Simulation summary

| Compound | Space group | Method | G-modulus [GPa] | Young modulus [GPa] |
|---|---|---|---|---|
| Ca2PbO4 | P-62m, No. 189 | r2SCAN meta-GGA | 56 | 145 |